Computed values

La2Au4Ga3Sb (P-4m2) by r2SCAN -> width of the hyperbolic frequency range 0.00 eV, average interband dielectric loss factor ε″ over the 800–2500 nm band 31
La2MnIr2 (Immm) by r2SCAN -> absolute value of the nuclear quadrupole coupling constant of manganese 72.2 MHz, highest pure quadrupole resonance frequency of manganese 20.2 MHz
Ni5Cu (P4/mmm) by r2SCAN -> cell volume per atom 11 Å^3/atom
Bi11Sb (Cm) by r2SCAN+rVV10 -> Bi 6s PDOS at EF (states/eV/Bi atom) 0.008, Bi 6p PDOS at EF (states/eV/Bi atom) 0.048, Sb 5s PDOS at EF (states/eV/Sb atom) 0.009, Sb 5p PDOS at EF (states/eV/Sb atom) 0.047
sodium hafnate (C2/c) by PBEsol -> theoretical energy band gap 3.5 eV
LiGdTe2 (R-3m) by r2SCAN -> largest local moment 7.03 Bohr magnetons, magnetization 0.00 T, energy advantage of parallel spin alignment over the best alternative arrangement -1 meV per magnetic atom
amorphous Si58N42 at 2.800 g/cm³ by r2SCAN with HSE06's shift (remark: a learned potential made the glass; this method failed a lab check: refractive index) -> RI at 633 nm 2.874
Hf3NbC2N2 (R-3m) by r2SCAN -> optical dielectric constant (real part, 633 nm) -7.8, optical dielectric constant (imaginary part, 633 nm) 3.1
Rb3BiV2O8 (P-3m1) by r2SCAN -> mn* parallel to the (001) plane 3.1 m0, electron effective mass me* along the c direction 11 m0
4H-SiC (0001)–HfGe interface by r2SCAN -> interfacial energy 1.90 J m⁻²
m-hafnium oxide, (Ta_Hf–Zr_Hf) defect complex by r2SCAN -> binding energy of the complex for Ta_Hf• + Zr_Hf× ⇌ (Ta_Hf–Zr_Hf)• (energy cost of separating the pair) 0.01 eV, binding energy of the complex for Ta_Hf× + Zr_Hf× ⇌ (Ta_Hf–Zr_Hf)× (energy cost of separating the pair) 0.03 eV, binding energy of the complex for Ta_Hf′ + Zr_Hf× ⇌ (Ta_Hf–Zr_Hf)′ (energy cost of separating the pair) 0.05 eV
rhombohedral AlF3 (01-12)/rutile CoF2 (100) stack by r2SCAN+rVV10 -> work of interfacial separation 1.33 J m⁻², closest atomic contact across the interface 1.82 Å, interface dipole Δ 2.01 eV
LiLa2RuO6 (C2/m), Re_Ru defect, 1 in 4 by AM05 (remark: not the ground state) -> cell spin magnetic moment 6.999 Bohr magnetons, largest on-site spin moment 1.641 Bohr magnetons
Sr4BiI5 (C2/m), Li_Sr defect, site 4i at 0.5 0 0.76, in the growth that favours it most by r2SCAN+rVV10 with HSE06 band edges (remark: further charges may be stable) -> defect formation energy ΔHD,q (q = 0, EF = EV) 0.97 eV, defect formation energy ΔHD,q (q = -1, EF = EV) 1.53 eV
Ag5Zn4Al (P4/mmm) by r2SCAN -> optical dielectric constant (real part, 633 nm) -6.6, optical dielectric constant (imaginary part, 633 nm) 14
Y2MgZn4Al3 (P-4m2) by r2SCAN -> CIE L* 80, CIELAB a* -1, color parameter b* 4, CIELAB chroma 4
Ra2ZnP2 (Ibam) by r2SCAN+rVV10 shifted to the HSE06 gap -> long-wavelength index of refraction 2.93, ε_inf 8.57, real part of the complex refractive index at 589 nm 3.55, long-wavelength refractive-index anisotropy 0.190, birefringence at a wavelength of 589 nm 0.365, optical absorption edge at 1 μm⁻¹ (direct transitions only) 1.61 eV
Sr2Pd4Bi3Sb (P-4m2) by r2SCAN+rVV10 -> Sb 5s electron count per atom (filled states) 1.7, occupied Sb 5s band centre relative to EF -9.48 eV, Sb 5p electron count per atom (filled states) 3.7, occupied Sb 5p band centre relative to EF -3.24 eV
HgCd2SeS2 (Cmc21) by r2SCAN+rVV10 -> shear elastic modulus 14.5 GPa, elastic modulus (E) 40.2 GPa, Poisson's ratio (μ) 0.39, density ρ 5.98 g cm⁻³, hydrostatic bulk modulus 59.3 GPa, universal anisotropy index A^U 0.28
okayamalite (Ca2SiB2O7), O_i defect by r2SCAN with HSE06 band edges -> (2+/+) CTL above the VBM 0.44 eV, (2+/+) CTL below the CBM 7.28 eV, (+/0) CTL above the VBM 0.86 eV, (+/0) CTL below the CBM 6.86 eV, (0/-) CTL above the VBM 2.39 eV, (0/-) CTL below the CBM 5.34 eV
Sr6Mg7 (R-3m) by r2SCAN -> optical dielectric constant (real part, 633 nm) -11, optical dielectric constant (imaginary part, 633 nm) 5.9
Sc2Mg2Cu3 (R-3m) by r2SCAN -> 400–700 nm absorption cross section per volume of a sphere in water in the small-particle limit 24 μm²/μm³, 700–1350 nm absorption cross section per volume of a sphere in water in the small-particle limit 5.1 μm²/μm³
Ti3IrCo2 (P-3m1) by SevenNet-l3i5 (machine-learned potential) -> formation energy from the elements -0.6 eV/atom
Zr2Ir3Sn2 (R3m) by r2SCAN -> N(EF) 0.49 per eV per atom